According to PBEsol+DMFT at 600 K with a fixed double counting, paramagnetic, orthorhombic Cr2Zr (space group Cmcm, No. 63) has a DMFT bandgap Eg in the PM phase of 0.0 eV, a DMFT quasiparticle mass enhancement m*/mb of 1.43, a DMFT Sommerfeld coefficient per mole of formula units of 8.9 mJ/(mol K²), an equal-time local moment from DMFT of 2.249 Bohr magnetons and a long-time local moment from DMFT of 0.44 Bohr magnetons.
At the r²SCAN+D3(BJ)-ATM level, chalcopyrite SnMgP2 (uniaxially strained by +3.6% along [110]) shows a lowest ω_opt(Γ) (< 0 if imaginary) of 91.08 cm-1, an average high-frequency dielectric constant of 8.136 and a static refractive index n(0) averaged over directions of 2.852.
According to r2SCAN meta-GGA, orthorhombic ZnNiY (space group Pmma, No. 51) has a mean Bader atomic volume of yttrium of 15.8 Å3, a mean Bader atomic volume of nickel of 18.8 Å3 and a mean Bader atomic volume of zinc of 19.0 Å3.
At the r²SCAN+rVV10 level, Na3Sr2NbSe6 (space group C2/m) shows an electron effective mass of 1.20 m₀.
According to r2SCAN meta-GGA, tetragonal ordered Sr0.5Ca0.5O (space group I41/amd, No. 141) has a vib. free energy (50 K) of 47 meV per atom, a vib. free energy (100 K) of 45 meV per atom, a vib. free energy (200 K) of 34 meV per atom, a vib. free energy (298 K) of 13 meV per atom, a vib. free energy (600 K) of -91 meV per atom and a vib. free energy (1000 K) of -286 meV per atom.
According to r2SCAN meta-GGA, Sc2FeAl3 (space group R-3m) has a Sc 3d orbital occupancy per atom of 1.9, a centroid of the occupied Sc 3d PDOS (EF = 0) of -1.55 eV, a Fe 3d orbital occupancy per atom of 6.7, a centroid of the occupied Fe 3d PDOS (EF = 0) of -2.56 eV, an Al 3p orbital occupancy per atom of 2.6 and a centroid of the occupied Al 3p PDOS (EF = 0) of -3.13 eV.
According to r2SCAN meta-GGA, monoclinic MnBGe (space group P21/m, No. 11) has a mean atomic volume of 11 Å^3/atom.
At the r2SCAN meta-GGA level, orthorhombic Bi2Co2NbSc (space group Pmn21, No. 31) (at a temperature of 300 K) shows a median MFP of heat-carrying phonons of 70 nm, a median group velocity of heat-carrying phonons of 2.3 km s⁻¹ and a median phonon scattering time for heat-carrying modes of 28 ps.
According to r2SCAN meta-GGA, the (110) surface plane of cubic Laves phase Pt2Sr (Pt-terminated, with SrPt beneath and, on the other side, SrPt-terminated, with Pt beneath) has an average surface energy of the two slab faces of 1.39 J/m^2 and a mean direction-averaged surface stress (tensile positive) of 0.5 N/m.
At the r2SCAN meta-GGA level, cubic Mn4TaMg (space group F-43m, No. 216) shows a distance between nearest manganese atoms of 2.46 Å, a Mg–Mn nearest-neighbor distance of 2.89 Å and a Ta–Mn nearest-neighbor distance of 2.90 Å.
In experiments on CsH (Fm-3m), the bulk modulus is 8 GPa (NaCl structure). At the r2SCAN meta-GGA level, rock-salt CsH (space group Fm-3m) shows a bulk modulus of 10 GPa.
At the r²SCAN+rVV10 with HSE06 band edges level, a SrS2 (100) [I4/mcm]/BiVO4 (11-1) [C2/c] junction, fit 2 shows a hole barrier from the film into the substrate of 2.42 eV and an electron barrier from the substrate into the film of 1.66 eV.
At the r2SCAN meta-GGA level, tetragonal Sn2PdFeTa2 (space group I-42d, No. 122) shows a wavenumber of the highest-lying longitudinal polar phonon of 314 cm-1.
At the r2SCAN meta-GGA level, orthorhombic PbSrO3 shows a wavenumber of the highest-lying longitudinal polar phonon of 594 cm-1.
At the r2SCAN meta-GGA level, LaY4Cu5 (space group P4/mmm) shows a mean Bader effective charge QB of La of 1.13 e, a mean Bader effective charge QB of Y of 1.51 e and a mean Bader effective charge QB of Cu of -1.44 e.
At the HSE06 hybrid DFT level, Ruddlesden-Popper Pb3Ba4O10 shows a calculated Eg (direct) of 1.270 eV.